When BeSnF4 in P21/m is calculated with r²SCAN with spin–orbit coupling, the band gap Eg including spin-orbit coupling (r2SCAN) is 4.85 eV.
We ran DFT-r2SCAN on amorphous Ge41Se27Sn13Te19 (remark: a learned potential made the glass) and found that its DC dielectric constant is 29.958.
When Ag2CdGaF8 in P2/m is calculated with r²SCAN with spin–orbit coupling, the μ_orb of Ag (spins ∥ b) is 0.040 Bohr magnetons and the orbital moment μL of Ag for spins parallel to [0.64 0 1] is 0.047 Bohr magnetons.
We ran DFT-r2SCAN on WSb2O6 in P21 and found that its elastic modulus c11 is 141 GPa, its elastic modulus c12 is 21.3 GPa, its elastic modulus c13 is 14.2 GPa, its elastic modulus c22 is 82.9 GPa, its elastic modulus c23 is 38.7 GPa and its elastic modulus c33 is 126 GPa.